| formula | space group | system | method | result |
|---|---|---|---|---|
| cubic Mg3SnO | Pm-3m | start: r²SCAN | G0W0's levels and their symmetry (from r2SCAN, with HSE06's spin-orbit coupling) | margin of the class by G0W0 0.62 eV; inversion energy by G0W0 (negative if inverted) -0.62 eV |
| rhombohedral ZnSb | R-3m | start: HSE06 | G0W0@HSE06 with spin-orbit coupling | margin of the class by G0W0 0.62 eV; inversion energy by G0W0 (negative if inverted) -1.64 eV; lasting inversion energy by G0W0 -0.62 eV |